Nb3Pb2 (space group P4/mbm)
functional: r2SCAN meta-GGA
unit-cell volume (10 atoms): 209.4 Å³

Hf2ZrSe6 (space group R-3)
functional: r2SCAN+D3(BJ)-ATM
unit-cell volume (hexagonal axes): 689.9 Å³
number of formula units Z: 3

Lu3TeSe2H3 (space group R32)
functional: HSE06 hybrid DFT
cell volume V (hexagonal axes, 27 atoms): 448.3 Å³

Pt3O4 (space group Pm-3n)
functional: SevenNet-l3i5 (machine-learned potential)
volume of the unit cell: 182.4 Å³
number of formula units Z: 2

Ir (space group Im-3m)
functional: DFT (PBEsol)
conventional cell volume (2 atoms): 29.13 Å³

Sn3Ge (space group P-4m2)
functional: rVV10
cell volume: 135.8 Å³
number of formula units Z: 1
volume per atom: 33.94 Å³

HgGeSe (space group P2_1/m)
functional: r2SCAN+rVV10
unit-cell volume: 145.9 Å³
number of formula units Z: 2

Pr2Co2In (space group I4_1/amd)
functional: r2SCAN meta-GGA
conventional cell volume: 464.4 Å³
number of atoms in the cell: 20
volume per atom: 23.22 Å³

CaFeMnP2 (space group I-4m2)
functional: MACE-MPA-0 (machine-learned potential)
remark: doubtful: it relaxed to a cell whose proportions differ from the given one's by over 8%
unit cell volume: 148.2 Å³
number of atoms in the cell: 10

RbSr2Mo2O8(OH)·H2O (space group Cm)
functional: r2SCAN meta-GGA
cell volume V (Z = 2): 575.3 Å³
volume per atom: 15.98 Å³

MnP-type NiSi (space group Pnma)
functional: DFT (PBE)
volume of the unit cell: 97.77 Å³
number of formula units Z: 4

Nb2AsP (space group Pc)
functional: r2SCAN+D3(BJ)-ATM
conventional cell volume: 132.8 Å³
number of atoms in the cell: 8

TaNb2Ru8Co (space group Cm)
functional: MACE-MPA-0 (machine-learned potential)
cell volume V: 353.5 Å³
number of atoms in the cell: 24

HfO2 (space group Pca2_1)
functional: MACE-MPA-0 (machine-learned potential)
unit cell volume: 135.0 Å³
number of formula units Z: 4

TaNi5 (space group Cmmm)
functional: MS-B86bl
unit cell volume: 137.6 Å³
number of formula units Z: 2
volume per atom: 11.47 Å³

LaSbBr6 (space group P3)
functional: r2SCAN meta-GGA
unit cell volume (8 atoms): 276.8 Å³